Calculated properties

crystal  method  result
Al (111)/MoSe₂ monolayer contact  r²SCAN+rVV10  work of adhesion W_adh for rigid separation 0.416 J/m2; interlayer distance 3.15 Å; contact work function 4.05 eV
IrO₂ (110)/MoSSe monolayer (Se side down) contact  r²SCAN+rVV10  work of adhesion W_adh for rigid separation 0.439 J/m2; interlayer distance 2.44 Å; contact work function 6.06 eV; vacuum level change (sheet-covered minus bare surface) 0.0883 eV
graphite/Bi₂Se₃ monolayer contact  r²SCAN+rVV10  work of adhesion W_adh for rigid separation 0.280 J/m2; contact work function 4.325 eV; vacuum level change (sheet-covered minus bare surface) 0.485 eV
Cu (110)/HfSe₂ monolayer contact  r²SCAN+rVV10  work of adhesion W_adh for rigid separation 0.995 J/m2; interlayer distance 2.22 Å; contact work function 4.47 eV; vacuum level change (sheet-covered minus bare surface) 0.350 eV
Rh (111)/MoSSe monolayer (S side down) contact  r²SCAN+rVV10  work of adhesion W_adh for rigid separation 1.66 J/m2; interlayer distance 2.16 Å; contact work function 5.21 eV; vacuum level change (sheet-covered minus bare surface) -0.849 eV
1T-TaSe₂/MoTe₂ monolayer contact  r²SCAN+rVV10  work of adhesion W_adh for rigid separation 0.352 J/m2; interlayer distance 3.384 Å; contact work function 4.836 eV
monolayer Bi2Te3 on MoSi2(110)  r²SCAN+rVV10  work of adhesion W_adh for rigid separation 1.25 J/m2; interlayer distance 2.77 Å; contact work function 4.18 eV; vacuum level change (sheet-covered minus bare surface) 0.172 eV
monolayer MoTe2 on Al(100)  r²SCAN+rVV10  work of adhesion W_adh for rigid separation 0.423 J/m2; interlayer distance 3.26 Å; contact work function 4.40 eV; vacuum level change (sheet-covered minus bare surface) -0.0356 eV